First-principles data

formula & symmetry & method & result \\
\hline
Al2Ga2AsSb3 & Cm & HSE & unit cell volume (16 atoms) 439.5 Å³; volume per atom 27.47 Å³ \\
barium palladium zinc silicide BaPdZnSi & R3m & r²SCAN & unit cell volume (hexagonal axes, Z = 3) 282.2 Å³ \\
Y4SiGeS2 & Cmmm & PET-MAD-S 1.6 (machine-learned potential) & volume of the conventional unit cell 376.5 Å³; number of formula units Z 2 \\
P2O & Pnma & rVV10 & unit-cell volume (Z = 4) 192.3 Å³ \\
Nb4CP3 & Pmmm & PET-MAD-S 1.6 (machine-learned potential) & unit-cell volume 121.2 Å³; number of atoms in the cell 8 \\
lithium cadmium titanium oxide Li2CdTiO4 & I-4 & GGA-PBEsol & unit cell volume (Z = 2) 193.5 Å³; volume per atom 12.10 Å³ \\
yttrium scandium phosphide YSc2P3 & I4/mmm & GGA-PBEsol & conventional cell volume 233.9 Å³; number of formula units Z 2; volume per atom 19.50 Å³ \\
Mn2Pd6B & P4/mmm & r²SCAN & unit cell volume (Z = 1) 130.3 Å³; volume per atom 14.48 Å³ \\
AlZr4GeC2 & P-6m2 & r²SCAN & volume of the conventional unit cell (Z = 1) 135.8 Å³ \\
V3Zn4 & P6/mmm & HISS & unit cell volume 99.60 Å³; number of formula units Z 1 \\
thallium strontium zinc fluoride Tl3SrZn2F9 & P-3m1 & r²SCAN & volume of the unit cell (15 atoms) 240.8 Å³ \\
Sr2TiIrO6 & I4/m & MACE-MPA-0 (machine-learned potential) & conventional cell volume 250.5 Å³; number of atoms in the cell 20; volume per atom 12.52 Å³ \\
Ta3Nb2Bi & Cmmm & r2SCAN+D3(BJ)-ATM & unit cell volume 225.5 Å³; number of atoms in the cell 12; volume per atom 18.79 Å³ \\
barium indium germanide Ba3In3Ge20 & Pm-3n & GGA-PBEsol & unit cell volume (52 atoms) 1298 Å³ \\
thallium tin fluoride Tl2SnF6 & P-3m1 & GGA-PBE & conventional cell volume 165.8 Å³; number of atoms in the cell 9 \\
Cu2HgSiSTe3 & Cm & LDA & cell volume 394.0 Å³; number of formula units Z 2; volume per atom 24.63 Å³ \\